Crystal	Space group	Method	Eem(Mn²⁺) from r²SCAN+U [eV]
MgAs2O6	P-31m, trigonal	r²SCAN+U, scaled to measurement	2.01